Simulation summary

* h-ZrRuP, under biaxial strain of +0.5% in the (11-20) plane: r²SCAN energy relative to the unstrained cell 0.845 meV/atom, mean in-plane stress, positive in tension 1.813 GPa
* C4H6BCrF5N2 [C2/c]: r²SCAN+rVV10 mean electron effective mass 5.10 electron masses
* B11 TiAu: PET-MAD (a learned potential that was trained on r²SCAN), at its own relaxed structure and not DFT's formation energy -0.46 eV per atom
* CuAgZn2 [P4/mmm]: r²SCAN field gradient Vzz (Cu) 1.33 ×10²¹ V/m², field gradient's asymmetry (Cu) 0.00, quadrupole coupling size (Cu) 7.10 MHz, highest NQR line (Cu) 3.55 MHz, field gradient Vzz (Ag) 0.71 ×10²¹ V/m², field gradient's asymmetry (Ag) 0.00